DFT results

compound & space group & system & functional & result \\
\hline
FeNp2N3 & Immm & 57Fe Mössbauer spectrum & r2SCAN meta-GGA & Fe isomer shift relative to α-Fe 0.13 mm/s; Fe quadrupole splitting 0.15 mm/s; zz component of the Fe electric-field-gradient tensor in its principal axis system 0.89 ×10²¹ V/m²; asymmetry parameter of the electric field gradient at Fe 0.17; local spin moment inside the Fe sphere 2.20 μ_B \\
Ti3Fe2Be & P4/mmm & 57Fe Mössbauer spectrum & r2SCAN meta-GGA & Fe isomer shift relative to α-Fe -0.32 mm/s; Fe quadrupole splitting -0.04 mm/s; zz component of the Fe electric-field-gradient tensor in its principal axis system -0.26 ×10²¹ V/m²; asymmetry parameter of the electric field gradient at Fe 0.00 \\
ZrMnFeP2 & I-4m2 & 57Fe Mössbauer spectrum & r2SCAN meta-GGA & Fe isomer shift relative to α-Fe 0.18 mm/s; Fe quadrupole splitting 0.17 mm/s; zz component of the Fe electric-field-gradient tensor in its principal axis system 1.03 ×10²¹ V/m²; asymmetry parameter of the electric field gradient at Fe 0.00 \\